First-principles data

formula & symmetry & functional & remark & result \\
\hline
Ca3LaCd4Si4 & C2/m & DFT (r2SCAN) & - & unit cell volume (Z = 2) 573.0 Å³ \\
BaCa$_2$O$_6$Se & R$\bar{3}$ & optB88-vdW & - & unit cell volume (hexagonal axes, 30 atoms) 444.7 Å³ \\
Co$_2$N$_2$U & Pmmn & DFT (r2SCAN) & - & unit cell volume 242.4 Å³; number of formula units Z 4 \\
Fe$_4$MnNi$_3$ & C2 & DFT (PBEsol) & doubtful & unit cell volume 171.1 Å³; number of atoms in the cell 16; volume per atom 10.70 Å³ \\
AsAuCa$_2$ & Fm$\bar{3}$m & DFT (r2SCAN) & - & unit cell volume 376.9 Å³; number of atoms in the cell 16; volume per atom 23.56 Å³ \\
Ni$_4$ScZn$_8$ & I4/mmm & DFT (r2SCAN) & - & unit cell volume 346.6 Å³; number of formula units Z 2 \\
NaPdSe & P4/nmm & DFT (r2SCAN) & - & unit cell volume 120.8 Å³; number of atoms in the cell 6 \\
AlAuSc & P$\bar{6}$2c & DFT (r2SCAN) & - & unit cell volume 331.0 Å³; number of formula units Z 6 \\
FeMoCl6 & P-31c & r²SCAN+U+rVV10 & - & unit cell volume (Z = 2) 380.6 Å³ \\
CrNi$_3$Sb$_4$ & P$\bar{3}$m1 & DFT (r2SCAN) & - & unit cell volume (8 atoms) 145.0 Å³; volume per atom 18.12 Å³ \\
ordered Mg$_{0.25}$Cd$_{0.5}$Zn$_{0.25}$Se & P3m1 & DFT (PBEsol) & - & unit cell volume 209.2 Å³; number of atoms in the cell 8 \\
NaB5C & Pnma & r²SCAN+rVV10 & - & unit cell volume (Z = 4) 266.3 Å³ \\